Computed values

r2SCAN predicts that rocksalt yttrium nitride [Fm-3m, cubic] has a C11 of 336 GPa, a C12 of 86.5 GPa and a C44 of 132 GPa.
r2SCAN with spin–orbit coupling predicts that p-type transport in scandium(III) sulfide (Sc2S3) [Fddd, orthorhombic] has a maximum power factor divided by relaxation time at 300 K of 8.2 ×10¹⁰ W/(m K² s), a maximum power factor divided by relaxation time at 600 K of 23 ×10¹⁰ W/(m K² s) and a maximum power factor divided by relaxation time at 900 K of 36 ×10¹⁰ W/(m K² s).
r2SCAN predicts that ReY3B7 [Cmcm, orthorhombic] has a shear modulus of elasticity of 147 GPa, a Young's modulus (Y) of 345 GPa, a Poisson's coefficient ν of 0.17, a ρ_calc of 6.70 g/cc, a bulk modulus of 174 GPa and an A^U of 0.08.
HSE06 gives InCu2BS4 [I-4, tetragonal] a calculated minimum direct band gap of 2.45 eV and a calculated band gap including spin-orbit coupling of 2.44 eV.
r2SCAN gives Nb4SrO6 [P4/mmm, tetragonal] a ⟨ε_2^inter⟩ (800–2500 nm) of 16.
HSE06 gives SnFe7N2 [P4/mmm, tetragonal] a calculated E_gap of 0.00 eV.
r2SCAN+rVV10 gives YLa2Se3 [P-3m1, trigonal] a ħω_p of 5.16 eV, an RMS Fermi velocity of 6.90 ×10⁵ m/s, an interconnect figure of merit ρλ of 13.7 ×10⁻¹⁶ Ω m², a lowest plasma frequency ω_p of 5.02 eV, a largest principal value of ω_p of 5.44 eV and a best-axis ρλ of 12.5 ×10⁻¹⁶ Ω m².
r2SCAN predicts that YSbO3 [R3m, rhombohedral] has an effective mass of conduction electrons within the a–b plane of 0.69 m0 and an effective mass of electrons along the crystallographic c axis of 0.71 m0.
r2SCAN gives Ti4Rb5O6F9 [Cm, monoclinic] a stabilization energy due to electron self-trapping of 1.18 eV, a self-trapped electron level depth of 2.32 eV and an electron self-trapping energy at a metal or metalloid site of 1.18 eV.
r2SCAN+rVV10 predicts that PaPb2Ag3Se6 [C2/m, monoclinic] has a Pb-site V_zz of -4.06 ×10²¹ V/m², a Pb quadrupolar asymmetry parameter η_Q of 0.97, a Pa-site V_zz of 14.0 ×10²¹ V/m² and a Pa quadrupolar asymmetry parameter η_Q of 0.67.
r2SCAN+U predicts that FeMg3O4 [C2/m, monoclinic] has an avg. spin mag. moment per Fe (own + induced) of 4 Bohr magnetons.
r2SCAN+rVV10 gives a-Zr0.67Hf0.25Si0.08Ox (remark: a learned potential made the glass) a density d of 6.36 g/cc.
r2SCAN+rVV10 gives Cs3BP2 [C2/c, monoclinic] a u_rms(P) along a at 298 K of 0.152 Å, a square root of the b-axis mean-square displacement of P at 298 K of 0.185 Å and a root mean square atomic displacement (P, ∥ c, 298 K) of 0.150 Å.
r2SCAN+rVV10 gives HfGe2(001) [Cmcm] grown on AgScSe2(10-14) [P-3m1] a minimum interfacial distance of 2.41 Å and an interface dipole (ID) of -0.18 eV.
r2SCAN gives Ca3(SeO4)(TeO3)2 [P21] a Pugh's ductility index (B/G) of 2.54, a longitudinal wave velocity of 4.18 km s⁻¹, a speed of sound (transverse waves) of 2.12 km s⁻¹, a Debye velocity of 2.38 km s⁻¹, a Debye temperature of 283 K and a theoretical minimum κ_L of 0.75 W/(m K).
r2SCAN predicts that GaZnLi3 [P2_1/m, monoclinic] has an interband imaginary permittivity ε″ at 0.5 eV of 28, an interband imaginary permittivity ε″ at 0.75 eV of 33, an interband imaginary permittivity ε″ at 1 eV of 26, an interband imaginary permittivity ε″ at 1.25 eV of 17, an interband imaginary permittivity ε″ at 1.5 eV of 11 and an interband imaginary permittivity ε″ at 2 eV of 8.6.
r2SCAN predicts that Al3GaZr3 [C2/m, monoclinic] has a calculated E_gap of 0.00 eV.
HSE06 with spin–orbit coupling gives CB electrons in MgCsH3 [R-3m, rhombohedral] a maximum power factor divided by relaxation time at 300 K of 2.5 ×10¹⁰ W/(m K² s), a maximum power factor divided by relaxation time at 600 K of 7.0 ×10¹⁰ W/(m K² s) and a maximum power factor divided by relaxation time at 900 K of 12 ×10¹⁰ W/(m K² s).
HSE06 predicts that Na3Mg6Al(PO4)6 [R-3c] has a calculated minimum direct band gap of 6.96 eV.
r2SCAN gives alpha-silicon nitride a Bader volume averaged over Si sites of 3.1 Å3 and a Bader volume averaged over N sites of 15.9 Å3.
r2SCAN predicts that AgPt4Sr (111) [F-43m, cubic] (Pt termination above Sr and, on the other side, Ag termination above 3 Pt) has a mean specific surface energy of 1.38 J m-2 and an average of the principal surface stresses (mean of both faces, tension positive) of 1.9 N/m.
r2SCAN+SOC gives a neutral Se vacancy (VSe) in CuAsSe [Pnma, orthorhombic] (simulation box of 24 atoms) a density of electronic states g(E) within roughly 0.4 eV on either side of the Fermi level of 0.145 states/eV per atom.
r2SCAN+D3(BJ) predicts that a neutral S vacancy (VS) (site 3 of 5) in MoW2S5Te [P3m1, trigonal] (simulation box of 36 atoms) has a net magnetic moment of the simulation cell (spin only) of 0.075 Bohr magnetons and a largest atomic spin magnetic moment of 0.020 Bohr magnetons.
r2SCAN+rVV10 predicts that AgY5Se8 [F-43m, cubic] has an E_form of -1.91 eV per atom.